Simulation summary

Compound  Symmetry  Theory  Unit cell volume (Z = 4) [Å³]  Volume per atom [Å³]
CuPdScO4  Imma  r2SCAN meta-GGA  321.4  11.48